## Ca<sub>6</sub>ZrSi<sub>4</sub> in P-43m
r2SCAN results
total spin moment per formula unit: 0.00 μB

## LiCeSn in P6<sub>3</sub>mc
r2SCAN results
magnetic moment: 0.26 μB/formula unit

## Zn<sub>3</sub>PtO<sub>5</sub> in Pmma
r2SCAN results
net moment: 0.00 μB per formula unit

## Hf<sub>2</sub>TaFe<sub>5</sub>B<sub>2</sub> in P4/mbm
r2SCAN results
magnetic moment: 1.12 μB per formula unit

## Ag<sub>6</sub>AlF<sub>12</sub> in R-3
r2SCAN results
remark: the magnetic order is undecided
magnetic moment: 3.00 μB/formula unit

## Tb<sub>2</sub>MgGe<sub>2</sub>H in P4/mbm
PBEsol results
remark: 4f moments left out
net magnetic moment per formula unit: 0.00 μB

## KTeF<sub>7</sub> in Fmm2
r2SCAN results
total spin moment: 0.00 μB per formula unit

## CsW<sub>4</sub>S<sub>8</sub> in P-1
r²SCAN+rVV10 results
net moment per formula unit: 0.00 μB

## MnSnN<sub>2</sub> in Pna2<sub>1</sub>
r2SCAN results
net magnetic moment: 0.00 μB per formula unit

## HfZr<sub>3</sub>Co<sub>4</sub>Ni<sub>4</sub>In<sub>4</sub> in P-43m
PBEsol+SOC results
remark: another spin order may be lower
total magnetic moment: 3.23 μB per formula unit

## Rb<sub>3</sub>OCl in Pnma
r²SCAN+rVV10 results
magnetic moment: 0.00 μB per formula unit

## Ta4RuCo4Ni in P4/mmm
r2SCAN results
remark: doubtful; another spin order may be lower
magnetic moment: 5.13 μB/formula unit

## Sc<sub>2</sub>Pd in Fd-3m
r2SCAN results
net magnetic moment: 0.00 μB per formula unit

## Fr3PuF7 in Cm
r²SCAN+U results
net magnetic moment: 4.00 μB/formula unit

## LiYSiO<sub>4</sub> in Fdd2
r2SCAN results
net magnetic moment: 0.00 μB/formula unit

## SrMg3Ga in P4/nmm
r2SCAN results
net moment: 0.00 μB/formula unit

## C15 GdPt<sub>2</sub>
r2SCAN results
total magnetic moment: 7.1 μB/formula unit

## ScTi<sub>3</sub>N<sub>2</sub> in P6<sub>3</sub>/mmc
r2SCAN results
total spin moment: 0.00 μB per formula unit

## RbGd<sub>3</sub>F<sub>10</sub> in P6<sub>3</sub>mc
r2SCAN results
magnetic moment per formula unit: 0.00 μB

## MgGaON in Pca2<sub>1</sub>
r2SCAN results
net magnetic moment: 0.00 μB/formula unit

## anorpiment (As2S3) in P-1
r²SCAN+D4 results
total magnetic moment per formula unit: 0.00 μB

## Ag<sub>2</sub>FeSnS<sub>4</sub> in Fmm2
PBEsol results
net moment: 0.00 μB/formula unit

## CoAgCu2 in R3m
PBE results
remark: another spin order may be lower
magnetic moment per formula unit: 1.75 μB

## Co3PdMn2 in P3m1
PBEsol results
remark: another spin order may be lower
net magnetic moment per formula unit: 5.64 μB

## Ba<sub>6</sub>HfSn<sub>5</sub>O<sub>18</sub> in P-3m1
HSE06 results
total spin moment per formula unit: 0.00 μB

## BaNiAs in P2<sub>1</sub>3
PBE results
total spin moment: 0.00 μB per formula unit

## GdRhH<sub>2</sub> in P4/mmm
r2SCAN results
total magnetic moment: 7.27 μB per formula unit

## Ca<sub>6</sub>BiO<sub>8</sub> in Fm-3m
r2SCAN results
magnetic moment: 0.39 μB per formula unit

## CsAu<sub>2</sub>F<sub>7</sub> in Cmce
r2SCAN results
magnetic moment: 0.00 μB/formula unit

## CdNi<sub>2</sub>Br<sub>6</sub> in P-31m
r²SCAN+rVV10 results
remark: another spin order may be lower
magnetic moment per formula unit: 4.00 μB

## NaPd6Ag in P63/mmc
r2SCAN results
remark: the magnetic order is undecided
magnetic moment: 1.1 μB/formula unit

## HeB12 in R-3m
r2SCAN results
net magnetic moment: 0.00 μB per formula unit